Simulation summary

crystal  symmetry  system  theory  remark  result
YAl3N4  Cm, no. 8  -  DFT-r2SCAN  signs depend on the cell's orientation  d11 coefficient -4.5 pC/N; d12 coefficient 1.9 pC/N; d13 coefficient 1.7 pC/N; d15 coefficient -24.0 pC/N; d24 coefficient 14.4 pC/N; d26 coefficient 2.8 pC/N
Mg14CrSb  P-6m2  -  DFT-r2SCAN  -  closest Mg–Cr contact distance 3.09 Å; NN Mg–Mg separation 3.10 Å; closest Mg–Sb contact distance 3.16 Å
La3Pd4In2  C2/m, no. 12  -  DFT-r2SCAN  -  average QTAIM atomic volume of La 23.3 Å^3; average QTAIM atomic volume of Pd 24.0 Å^3; average QTAIM atomic volume of In 24.3 Å^3
Ti4Rh5In  P4/mmm, no. 123  -  DFT-r2SCAN  -  absorptive part ε_2 of the interband dielectric function averaged from 800 to 2500 nm 36
Bi2CuMnO6  C2, no. 5  -  r²SCAN+U  -  energy above the hull (EAH) 71 meV atom⁻¹; calculated density 8.76 g/cm3; formation enthalpy with spin-orbit coupling -1.272 eV atom⁻¹
CaBe2As2  P-3m1  (10-12) surface, ending in As over Be, from the bulk band edges  DFT-r2SCAN  -  E_vac − E_VBM 4.3 eV
Sc4Ir2ZnGa  R-3m, no. 166  -  DFT-r2SCAN  -  ε_2 at 3 eV excluding the intraband (Drude) term 12; ε_2 at 5 eV excluding the intraband (Drude) term 14
Na2YPaS4  P2/m, no. 10  -  DFT-r2SCAN  -  absolute value of the spin moment μ_S at the Pa site (SOC included) 1.11 μB